DFT results

compound & space group & case & method & remark & result \\
\hline
V$_2$ScO$_6$ & Cm, monoclinic & - & r2SCAN+U, with HSE06's ε∞ & - & ε(0) 29 \\
Cu$_3$Mg$_2$Si & P6$_3$/mmc, hexagonal & - & r2SCAN meta-GGA & - & Cu-3d N(E$_F$) per eV per Cu atom 0.066; Si-3p N(E$_F$) per eV per Si atom 0.40 \\
ordered In$_{0.5}$Al$_{0.5}$Sb & R3m, rhombohedral & -2% biaxial strain in the (0001) plane & DFT (PBEsol) & - & cell volume per atom 31 Å³/atom \\
AlGa$_4$RhY & P4/mmm, tetragonal & - & r2SCAN meta-GGA & - & Rh–Ga nearest-neighbor distance 2.53 angstrom; Ga–Al nearest-neighbor distance 2.98 angstrom; Y–Ga nearest-neighbor distance 2.98 angstrom \\
Fe$_3$Cu$_2$P$_6$TeO$_{24}$ & P1, triclinic & - & r2SCAN+U & - & electron occupation of the 3d subshell per copper atom 9.5; DOS-weighted average of E − E$_{VBM}$ over occupied Cu 3d states -2.73 eV; electron occupation of the 3d subshell per iron atom 5.6; DOS-weighted average of E − E$_{VBM}$ over occupied Fe 3d states -7.33 eV; electron occupation of the 3p subshell per phosphorus atom 1.0; DOS-weighted average of E − E$_{VBM}$ over occupied P 3p states -6.83 eV \\
chalcopyrite silver indium telluride & - & Te on the In site & r2SCAN+rVV10 with HSE06 band edges & - & trap level E$_t$ − E$_v$ (+/0) 0.35 eV; trap depth E$_c$ − E$_t$ (+/0) 0.64 eV; trap level E$_t$ − E$_v$ (0/−) 0.64 eV; trap depth E$_c$ − E$_t$ (0/−) 0.35 eV \\
In$_{31}$TiP$_{32}$ & P$\bar{4}$3m, cubic & - & r2SCAN meta-GGA & - & shear modulus 33 GPa; Young's modulus 85 GPa \\
Ta$_3$Rb$_2$Cl$_9$ & C2/m, monoclinic & - & r2SCAN+rVV10 & - & calculated direct band gap 1.52 eV; calculated band gap with SOC 1.37 eV \\
Hf3Al4C6 & R-3m & - & r2SCAN meta-GGA & - & mean ε2 over 800–2500 nm (interband only, no Drude term) 10 \\
Ga$_4$AgY$_5$ & P4/mmm, tetragonal & - & r2SCAN meta-GGA & - & Y–Ga nearest-neighbor distance 3.08 angstrom; Y–Ag nearest-neighbor distance 3.14 angstrom \\
Sc$_6$GeSe$_2$S$_3$ & C2/m, monoclinic & - & r2SCAN meta-GGA & - & reflection dip wavelength λ$_{dip}$ 680 nm; R$_{min}$ at the reflectivity dip 25 % \\
Na3Pm2AcSe6 & C2/m & - & HSE06 hybrid DFT & 4f levels left out & calculated E$_g$ 2.7 eV \\
PdLaBr & P$\bar{3}$m1, trigonal & - & r2SCAN+rVV10 & - & density of states effective mass for electrons 11 m_0; 300 K effective density of conduction-band states N$_C$ 8.9e+20 cm^-3; CB1–CB2 separation 0.05 eV; m$_h$* 2.0 m_0; m*$_{DOS}$,h 8.4 m_0; valence-band effective DOS at room temperature 6.1e+20 cm^-3 \\
CoK$_2$Br$_6$ & R$\bar{3}$m, rhombohedral & - & r2SCAN+U+rVV10 & - & Co-3d N(E$_F$) per eV per Co atom 0.16; Br-4p N(E$_F$) per eV per Br atom 0.68 \\
TeAsI & P3m1, trigonal & - & HSE06+D3 & - & cell volume per atom 32 Å³/atom \\
Ga$_3$Au$_2$Sr$_2$ & C2/m, monoclinic & - & r2SCAN meta-GGA & - & L* 81; CIELAB a* 0.00; color parameter b* 12; C* value in CIELAB color space 12 \\